Simulation summary

Formula & Symmetry & Theory & Remark & Result \\
\hline
Ag$_{2}$SiS$_{3}$ & Cc, No. 9 & AM05 & - & unit cell volume (Z = 4) 502.0 Å³; volume per atom 20.92 Å³ \\
KInP2 & P21 & r²SCAN+rVV10 & - & unit cell volume (Z = 2) 222.8 Å³; volume per atom 27.85 Å³ \\
ordered AlAs$_{0.5}$P$_{0.5}$ & C222, No. 21 & PET-OMat-S (machine-learned potential) & - & volume of the conventional unit cell 531.4 Å³; number of atoms in the cell 24 \\
calcium ferrite-type CaAl$_{2}$O$_{4}$ & - & r²SCAN & - & unit-cell volume 263.2 Å³; number of formula units Z 4; volume per atom 9.400 Å³ \\
KNa3Br4 & Pm-3m & LDA & - & unit-cell volume 213.9 Å³; number of formula units Z 1 \\
SrHfP$_{2}$O$_{8}$ & P$\bar{3}$, No. 147 & HISS+SOC & - & volume of the conventional unit cell (12 atoms) 167.0 Å³; volume per atom 13.92 Å³ \\
ditin trioxide (Sn$_{2}$O$_{3}$) & P4$_{2}$/m, No. 84 & r²SCAN & - & unit cell volume 303.6 Å³; number of atoms in the cell 20 \\
CrH2IO6 & P1 & r²SCAN & - & unit cell volume (10 atoms) 95.60 Å³ \\
GeBi$_{2}$S$_{2}$Te$_{2}$ & I$\bar{4}$m2, No. 119 & GGA-PBEsol & - & unit cell volume 406.2 Å³; number of atoms in the cell 14; volume per atom 29.01 Å³ \\
ordered WS$_{0.75}$Se$_{1.25}$ & P3m1, No. 156 & rev-vdW-DF2 & - & volume of the unit cell (12 atoms) 235.0 Å³; volume per atom 19.59 Å³ \\
ZrNbC$_{2}$ & R$\bar{3}$m, No. 166 & GGA-PBEsol & - & unit-cell volume (hexagonal axes) 141.5 Å³; number of formula units Z 3 \\
Fe$_{21}$O$_{23}$ & P1, No. 1 & r²SCAN+U & - & unit-cell volume 459.8 Å³; number of atoms in the cell 44 \\
Zn$_{2}$MoO$_{4}$(SeO$_{3}$) & P2$_{1}$, No. 4 & HSE06+D3 & D3 may have made this false & volume of the unit cell 299.9 Å³; number of atoms in the cell 22; volume per atom 13.63 Å³ \\
La$_{3}$Pd$_{7}$Ga$_{4}$ & C2/m, No. 12 & r²SCAN & - & unit cell volume (28 atoms) 539.0 Å³ \\
chalcopyrite CuInS2 & I-42d & HSE & - & conventional cell volume 345.0 Å³; number of formula units Z 4 \\
AlIn$_{5}$SbAs$_{5}$ & P1, No. 1 & HSE & - & cell volume V (Z = 1) 348.0 Å³; volume per atom 29.00 Å³ \\
AgCu$_{3}$Ge$_{4}$O$_{12}$ & P2/m, No. 10 & r²SCAN & - & volume of the unit cell 252.8 Å³; number of atoms in the cell 20 \\
Mn$_{2}$VSbO$_{6}$ & Pnma, No. 62 & r²SCAN+U & - & unit cell volume (Z = 4) 566.0 Å³; volume per atom 14.15 Å³ \\
MnCoAgGe & F$\bar{4}$3m, No. 216 & PET-OMat-S (machine-learned potential) & - & cell volume V 227.9 Å³; number of atoms in the cell 16; volume per atom 14.24 Å³ \\
ordered Mg$_{0.2}$Zn$_{0.8}$S$_{0.8}$Se$_{0.2}$ & Imm2, No. 44 & r²SCAN & - & conventional cell volume (20 atoms) 414.9 Å³ \\
defect chalcopyrite zinc gallium sulfide & I$\bar{4}$, No. 82 & r²SCAN & - & cell volume (Z = 2) 292.6 Å³ \\
chalcopyrite AGS & - & GGA-PBEsol & - & unit-cell volume (Z = 4) 334.8 Å³ \\
CsS & Immm & GGA-PBE & - & cell volume 352.6 Å³; number of atoms in the cell 8 \\
Sc$_{2}$O$_{2}$Se & I4/mmm, No. 139 & MACE-MPA-0 (machine-learned potential) & - & volume of the conventional unit cell 149.0 Å³; number of formula units Z 2 \\
MgNiGa$_{4}$ & I4/mcm, No. 140 & GGA-PBE & - & volume of the conventional unit cell (24 atoms) 407.5 Å³ \\
Y2BeB2O7 & P-421m & r²SCAN & - & unit cell volume (24 atoms) 232.1 Å³; volume per atom 9.670 Å³ \\
W2PN & P-6m2 & r²SCAN & - & cell volume 48.76 Å³; number of formula units Z 1 \\
In$_{4}$Al$_{2}$PAs$_{5}$ & P3m1, No. 156 & GGA-PBEsol & - & volume of the conventional unit cell 310.0 Å³; number of formula units Z 1; volume per atom 25.83 Å³ \\
ScYO$_{3}$ & R3c, No. 161 & PET-MAD-S 1.6 (machine-learned potential) & - & unit cell volume (hexagonal axes, 30 atoms) 384.9 Å³ \\
LiZn$_{2}$InSe$_{4}$ & I$\bar{4}$2m, No. 121 & HSE & - & volume of the unit cell (16 atoms) 392.6 Å³ \\
Ta7Cr6 & R-3m & GGA-PBEsol & - & unit cell volume (hexagonal axes) 580.2 Å³; number of atoms in the cell 39 \\
CsAc2F7 & Cmmm & GGA-PBEsol & - & cell volume V 457.4 Å³; number of atoms in the cell 20 \\